{"formula": "Ni2P2Sr", "sg": "I4/mmm, no. 139", "xc": "DFT (PBEsol)", "remark": "without LO-TO splitting", "highest Γ-point phonon frequency [1/cm]": 336}
{"formula": "SSeZn2", "sg": "I41/amd, no. 141", "case": "at p = 2 GPa", "xc": "DFT (PBEsol)", "remark": "without LO-TO splitting", "highest Γ-point phonon frequency [1/cm]": 275}
{"formula": "GaAlB3N5", "sg": "R3m", "xc": "r2SCAN meta-GGA", "remark": "without LO-TO splitting", "highest Γ-point phonon frequency [1/cm]": 1238}
{"formula": "Al2Ru", "sg": "I4/mmm, no. 139", "case": "+2.25% [001] uniaxial strain", "xc": "N12", "remark": "without LO-TO splitting", "highest Γ-point phonon frequency [1/cm]": 434}